First-principles data

1. CuScO2 doped to 10^16.6 cm⁻³ with magnesium and prepared at a growth temperature of 1100 °C, a copper share of 1 and an anion share of 0.6: HSE06 defect energies in mass-action equilibrium common logarithm of the compensating charge per cubic centimetre 16.95, common logarithm of the solubility per cubic centimeter 20.19, supersaturation (μ − μ_sat) -1.13 eV
2. aluminum-doped 4H-SiC with a doping concentration of 10^17 cm⁻³, annealed at 1200 °C after growth at 1400 °C, an anion share of 1 and a hydrogen pressure of 10^−1 bar: VASP (PBEsol) (remark: hydrogen from H2 or its compound with the anion, whichever gives it the lower chemical potential; an upper limit) common logarithm of the compensating charge per cubic centimetre 12